Simulation summary

Within PET-OMAD-S+D3(BJ) (machine-learned potential), PtS2Cl2 (C2/m) is found to have a unit cell volume (10 atoms) of 191.6 Å³.
Ni3Sn4 (C2/m) was studied in DFT-PBEsol, where its unit cell volume (Z = 2) equals 244.6 Å³.
AlBN2 (R3m) was studied in DFT-PBEsol, where its unit cell volume (hexagonal axes, 12 atoms) equals 98.69 Å³ and its volume per atom equals 8.224 Å³.
MnOsCoNi5 (Pmm2) was studied in DFT-PBEsol, where its unit cell volume equals 88.46 Å³ and its number of formula units Z equals 1.
Within DFT-r2SCAN, Pt2TiGe (Pnma) is found to have a unit cell volume (16 atoms) of 255.7 Å³.
CsLuSe2 (P-6m2) was studied in r²SCAN+rVV10, where its unit cell volume equals 609.0 Å³ and its number of formula units Z equals 5.
BiSb (R3m) was studied in DFT-PBEsol, where its unit cell volume (hexagonal axes, Z = 3) equals 194.2 Å³.
Within DFT-PBEsol, Co4Ni3Ga (I4/mmm) is found to have a unit cell volume of 170.8 Å³ and a number of formula units Z of 2.
Nb2MoCN2 (P3m1) was studied in PET-MAD-S 1.6 (machine-learned potential), where its unit cell volume equals 64.90 Å³, its number of formula units Z equals 1 and its volume per atom equals 10.82 Å³.
MnFe2In (Fm-3m) was studied in PET-OMat-S (machine-learned potential) (remark: not the ground state), where its unit cell volume equals 202.7 Å³ and its number of formula units Z equals 4.
Au6In5 (C2/m) was studied in DFT-r2SCAN, where its unit cell volume (22 atoms) equals 465.6 Å³.
vanadium(III) chloride (R-3) was studied in rev-vdW-DF2, where its unit cell volume (hexagonal axes, Z = 6) equals 524.1 Å³ and its volume per atom equals 21.84 Å³.
Within DFT-r2SCAN, Gd2Hf2O7 (Fd-3m) is found to have a unit cell volume (Z = 8) of 1169 Å³.
GaAl2Bi3 (Imm2) was studied in SevenNet-l3i5 (machine-learned potential), where its unit cell volume (12 atoms) equals 405.0 Å³.
Cs4SrSn3Te9 (R3) was studied in r²SCAN+rVV10, where its unit cell volume (hexagonal axes, 51 atoms) equals 2159 Å³.
MgHgSn2P4 (I-4) was studied in HSE06+D3, where its unit cell volume (16 atoms) equals 385.9 Å³.
Zr3PbC2 MAX phase was studied in DFT-r2SCAN, where its unit cell volume equals 201.4 Å³ and its number of formula units Z equals 2.
RbBa2Nb3O10 (Amm2) was studied in DFT-r2SCAN, where its unit cell volume (32 atoms) equals 465.3 Å³.
Within PET-MAD-S 1.6 (machine-learned potential), LiCu4PBi2 (P4/mmm) is found to have a unit cell volume (8 atoms) of 168.6 Å³ and a volume per atom of 21.07 Å³.
Fe2Ge (P6/mmm) was studied in DFT-r2SCAN, where its unit cell volume (6 atoms) equals 88.14 Å³.
Within DFT-r2SCAN, Pd6Sn2Sb (P-62m) is found to have a unit cell volume (Z = 1) of 154.4 Å³.
Co4PdPt3 (Cm) was studied in DFT-PBEsol, where its unit cell volume equals 206.1 Å³, its number of formula units Z equals 2 and its volume per atom equals 12.88 Å³.
Ta2RuAl3 (R-3m) was studied in DFT-PBEsol, where its unit cell volume (hexagonal axes) equals 272.6 Å³ and its number of formula units Z equals 3.
Within DFT-HSE06, Sr2P (I4_1/amd) is found to have a unit cell volume (12 atoms) of 492.0 Å³.